- BaCu3O4 [Pm-3n]: SevenNet-l3i5 (machine-learned potential) frequency of the lowest Γ-point optical mode (negative values denote imaginary frequencies) 80.76 cm-1
- PbZn8Ge3O16 [P2], Li replacing Zn (Li_Zn): the study of a defect (r2SCAN, against HSE06's band edges) dopant formation energy ΔEf at EF = E_VBM + Eg/2 0.53 eV
- anti-anatase-structured Mo2N(101) with a TiAl(101) overlayer: r2SCAN+rVV10 interfacial separation 1.15 angstrom
- CuInCr4S8 [F-43m]: DFT-r2SCAN number of electrons in occupied 3d states per Cu atom 9.7, occupied Cu 3d band centre relative to the VBM -1.48 eV, number of electrons in occupied 5s states per In atom 0.9, occupied In 5s band centre relative to the VBM -7.36 eV, number of electrons in occupied 5p states per In atom 1.5, number of electrons in occupied 3d states per Cr atom 4.7
- InAlN2 [Pna2_1], C replacing N (C_N), 4a (0.1, 0.15, 0.41): r2SCAN with HSE06 band edges ε(3+/1+) − Ev 0.41 eV, Ec − ε(3+/1+) 2.37 eV, ε(1+/0) − Ev 0.83 eV, Ec − ε(1+/0) 1.94 eV, ε(0/1-) − Ev 1.47 eV, Ec − ε(0/1-) 1.31 eV
- Ba2MnB2O6 [C2/m], spin-polarized, FM: DFT-r2SCAN heat of formation -2.85 eV/atom
- open-framework Si (Si24) [Cmcm], +1% biaxial strain in the (010) plane: SevenNet-0 (machine-learned potential) (remark: without LO-TO splitting) maximum zone-center phonon frequency (no LO-TO splitting) 426 cm-1 [experimental value: unstrained Si (diamond, Fd-3m): highest zone-centre phonon 520.2 cm⁻¹ (single crystal, 298 K, Raman scattering)]
- Rb4H2ClF [P2/m]: r2SCAN+rVV10 electron effective mass mn* (density of states) 0.52 mₑ, effective density of states for electrons at T = 300 K 9.4e+18 cm⁻³, energy difference between the first and second conduction bands 0.54 eV, mh* 9.5 mₑ, mdh* 9.7 mₑ, Nv at 300 K 7.6e+20 cm⁻³
- NiGe on β-Ga2O3(001): DFT-r2SCAN interfacial energy σ 0.79 J m-2
- CuAu-type InGaP2, (100) surface plane: DFT-r2SCAN E_surf 0.78 J m-2
- BaZn2(PO4)2 [P2_1/c], Al replacing Zn (Al_Zn), site multiplicity 4, Wyckoff letter e, coordinates 0.09 0.68 0.06: r2SCAN with HSE06 band edges number of unpaired electrons per defect of charge +1 0.00, number of unpaired electrons per defect of charge 0 1, number of unpaired electrons per defect of charge -1 0.00
- Ni3Cu [Pmmn]: DFT-r2SCAN Vzz(Cu) 0.64 ×10²¹ V/m², ηQ(Cu) 0.77, Cu NQCC (absolute value) 3.38 MHz, highest ν_NQR(Cu) 1.85 MHz
- CaAgBi [P4/nmm]: DFT-HSE06 calculated band gap 0.00 eV
- Mn2Pd3Au6 [C2/m]: DFT-r2SCAN d ln M/d ln V 0.24, bulk modulus −V(∂P/∂V) 152 GPa
- C12H8O14Sr2 [P-1]: r2SCAN+rVV10 electron effective mass at 3° from [101] 2.6 mₑ, electron effective mass at 13° from [1−1−1] 43 mₑ
- Cd2Be2SeTe3 [P3m1]: DFT-HSE06 volume per atom 27.0 A^3/atom